Calculated properties

- LiSr₂SiCl [P6₃/mmc]: r2SCAN+rVV10, with faces that a learned potential relaxed and DFT didn't E_f (5 nm NP, from slabs relaxed by MLIP, not DFT) -1.063 eV atom⁻¹